First-principles data

| Crystal | Space group | Functional | Result |
|---|---|---|---|
| Hg2HfCl6 | No. 2 | HSE06+D3 | cell volume (Z = 1) 237.9 Å³ |
| Lu4AlSiNO8 | No. 14 | HSE | cell volume (Z = 4) 775.0 Å³ |